Task: estimate the r²SCAN with the coupling to phonons result for CaHfPt2 (#225).
Answer: Sommerfeld constant γ from r2SCAN 7.93 mJ/(mol K²)

Task: estimate the HSE06+D3 result for BaCu2Se2 (#62).
Answer: total magnetic moment per atom 0.00 Bohr magnetons per atom

Q: What does r²SCAN+U give for Cs2VO(P2O7) (#62)?
A: The average vibrational frequency of the cesium atoms is 56 1/cm, the average vibrational frequency of the vanadium atoms is 361 1/cm, the average vibrational frequency of the phosphorus atoms is 634 1/cm and the average vibrational frequency of the oxygen atoms is 488 1/cm.

Task: estimate the r2SCAN result for PdAlCrO6 (#102) (evaluated at temperature T = 300 K).
Answer: median free path of the heat carriers 100 nm, median vg (heat carriers) 4.6 km s⁻¹ and thermal-conductivity-weighted median phonon lifetime 17 ps